## UNpFeIr (F-43m)
r²SCAN results
unscreened plasma energy of free electrons: 1.81 eV
lowest plasmon: 15.16 eV
sunlight absorbed by an opaque piece: 37 %
daylight through a 10 nm film: 10 %
mean interband ε2 from 800 to 2500 nm: 51

## Ca₂GeNi₃ (R-3m)
r²SCAN results
plasma frequency: 4.29 eV
rms Fermi velocity: 4.50 ×10⁵ m/s
resistivity times mean free path: 12.9 ×10⁻¹⁶ Ω m²
lowest plasma frequency: 3.48 eV
highest plasma frequency: 5.56 eV
resistivity times mean free path along best axis: 8.36 ×10⁻¹⁶ Ω m²

## AuTiV (P4/nmm)
r2SCAN + SOC results
orbital moments (spins along c, V): -0.016 μB
orbital moments (spins along a, Ti): 0.000 μB
orbital moments (spins along a, V): -0.014 μB

## Au₄Sc₅Zn (P4/mmm)
r²SCAN results
colour CIELAB (L*): 66
colour CIELAB (a*): 10
colour CIELAB (b*): 6
colour CIELAB (C*): 11